Calculations on NbIn17Sb6S36 [#6] with HSEsol yield a total magnetic moment of 2.00 μB per formula unit. With r2SCAN+rVV10, we obtain for Mn6AlGe [P-6m2] (remark: not the ground state) a total magnetic moment of 20.07 μB per formula unit. With r2SCAN, we obtain for BaLaFe2O5 [P4/mmm] a total magnetic moment of 0.00 μB per formula unit. With r2SCAN, we obtain for ReTe8Se7O32 [#1] (remark: the magnetic order is undecided) a total magnetic moment of 1.00 μB per formula unit. Calculations on KPtSe2 [I4/mmm] with r2SCAN+rVV10 (remark: the magnetic order is undecided) yield a total magnetic moment of 0.50 μB per formula unit. Calculations on TiBa2O4 [#180] with r2SCAN yield a total magnetic moment of 0.00 μB per formula unit. With r2SCAN, we obtain for Ga3CuZr2 [#194] a total magnetic moment of 1.21 μB per formula unit. With r2SCAN, we obtain for In2CdS4 [#164] a total magnetic moment of 0.00 μB per formula unit. Calculations on Ga3CoLa3 [#12] with r2SCAN yield a total magnetic moment of 0.00 μB per formula unit. With HSE06, we obtain for BaSrCu2TeSeF2 [P4/nmm] a total magnetic moment of 0.00 μB per formula unit. Calculations on Al2V5 [#12] with r2SCAN yield a total magnetic moment of 0.00 μB per formula unit. With r2SCAN, we obtain for GaCoFeV [#216] (remark: doubtful; other calculations of this phase find no net moment) a total magnetic moment of 1.06 μB per formula unit. Calculations on BaThS3 [Cmcm] with HSE06 yield a total magnetic moment of 0.00 μB per formula unit. With r2SCAN, we obtain for VLaCa2O6 [#36] a total magnetic moment of 0.00 μB per formula unit. Calculations on CuMnSb2 [#164] with r2SCAN yield a total magnetic moment of 0.00 μB per formula unit. Calculations on MgAl2Se4 [R-3m] with r2SCAN+rVV10 yield a total magnetic moment of 0.00 μB per formula unit. With r2SCAN, we obtain for Mn2CdCaO6 [#31] a total magnetic moment of 0.00 μB per formula unit. With B3PW91, we obtain for GdLaGeN2O2 [#156] (remark: another spin order may be lower) a total magnetic moment of 7.0 μB per formula unit. Calculations on CoYGe2 [#63] with r2SCAN yield a total magnetic moment of 0.00 μB per formula unit. Calculations on PdCo7N2 [#123] with r2SCAN yield a total magnetic moment of 12.32 μB per formula unit. With r2SCAN, we obtain for Cr2O3 [Pbcn] a total magnetic moment of 0.00 μB per formula unit. Calculations on Ga3RhEu [#63] with r2SCAN yield a total magnetic moment of 0.00 μB per formula unit. With r2SCAN, we obtain for YbNi5 [P6/mmm] a total magnetic moment of 2.77 μB per formula unit. With r2SCAN, we obtain for cristobalite-type BAsO4 a total magnetic moment of 0.00 μB per formula unit. Calculations on TiWCo6Al4 [Pmmm] with BEEF-vdW (remark: another spin order may be lower) yield a total magnetic moment of 3.83 μB per formula unit. Calculations on Ge5Te4Se [#160] with r2SCAN+rVV10 yield a total magnetic moment of 0.00 μB per formula unit. With r2SCAN+rVV10, we obtain for CaScIrO6 [P21] a total magnetic moment of 0.00 μB per formula unit. With r2SCAN, we obtain for LaRhGe [P4/nmm] a total magnetic moment of 0.00 μB per formula unit. With r2SCAN+U, we obtain for Cr2FeLiO7 [#5] a total magnetic moment of 3.00 μB per formula unit. With HSEsol, we obtain for HgNiPt4 [#123] (remark: another spin order may be lower) a total magnetic moment of 1.84 μB per formula unit. With r2SCAN+D4, we obtain for MoZnTeO6 [#18] a total magnetic moment of 0.00 μB per formula unit. With r2SCAN, we obtain for Cu3PdLa4 [#25] (remark: the magnetic order is undecided) a total magnetic moment of 0.27 μB per formula unit.